First-principles data

## Na$_2$SrCdSb$_2$ (sodium strontium cadmium antimonide) [P$\bar{4}$m2]
GGA-PBEsol results
cell volume (Z = 1): 189.0 Å³

## BaMg$_2$Zn$_2$ intermetallic [C2/m]
GGA-PBEsol results
volume of the unit cell: 259.8 Å³
number of atoms in the cell: 10

## L10 CoPt [P4/mmm]
PET-OMat-S (machine-learned potential) results
cell volume (Z = 1): 26.88 Å³
volume per atom: 13.44 Å³

## Mn$_8$Rh$_7$Cu intermetallic [Pm$\bar{3}$m]
r2SCAN+rVV10 results
unit-cell volume: 219.0 Å³
number of formula units Z: 1

## Ba$_2$Zn$_2$SiGa [P$\bar{6}$m2]
GGA-PBEsol results
conventional cell volume: 159.8 Å³
number of formula units Z: 1

## In$_3$SnO$_6$ (indium tin oxide) [R$\bar{3}$]
r²SCAN results
volume of the unit cell (hexagonal axes): 810.0 Å³
number of formula units Z: 6
volume per atom: 13.50 Å³

## TaZrVN$_3$ (tantalum zirconium vanadium nitride) [P$\bar{6}$]
BEEF-vdW results
conventional cell volume (6 atoms): 67.52 Å³

## NiAuCu$_3$In intermetallic [P3m1]
HSE results
unit-cell volume: 84.88 Å³
number of formula units Z: 1

## RbMoTeO$_6$ [P$\bar{3}$1c]
SevenNet-0 (machine-learned potential) results
unit cell volume (Z = 2): 311.6 Å³

## Sn$_2$Ge$_3$C [P3m1]
r²SCAN results
unit cell volume (Z = 1): 134.8 Å³

## Tl$_3$Fe$_2$Cl$_9$ (thallium iron chloride) [P6$_3$mc]
r2SCAN+U+rVV10 results
volume of the unit cell: 686.3 Å³
number of formula units Z: 2

## Bi$_2$CuAlS$_5$ (bismuth copper aluminum sulfide) [Cmc2$_1$]
r²SCAN results
cell volume V: 794.2 Å³
number of atoms in the cell: 36